r2SCAN+rVV10, against HSE06's band edges gives Mg-site Li in Mg2CdTe3 (space group Pnnm) an acceptor ionisation energy (EA − EV) of 0.63 eV and an ionisation energy of the defect's deepest level with respect to the closer band edge of 0.63 eV.
a hydrogen-like model (on r2SCAN+rVV10's band mass) gives Sb-site Ca in BiSb7Te12 (space group C2/m) (remark: a hydrogen-like estimate) an acceptor ionisation energy (EA − EV) of 0.00 eV and an ionisation energy of the defect's deepest level with respect to the closer band edge of 0.00 eV.
r2SCAN+rVV10, against HSE06's band edges gives Sb-site Sn in Cs2Sb2TeSe3 (space group P-1) an acceptor ionisation energy (EA − EV) of 0.91 eV and an ionisation energy of the defect's deepest level with respect to the closer band edge of 0.91 eV.
r2SCAN+rVV10, against HSE06's band edges gives Sr-site Rb in Sr3Te2Br2 (space group R-3m) an acceptor ionisation energy (EA − EV) of 0.71 eV, an ionisation energy of the defect's deepest level with respect to the closer band edge of 0.71 eV, an acceptor-related photoluminescence band maximum ħω_max of 2.00 eV and a classical capture barrier of 2.07 eV.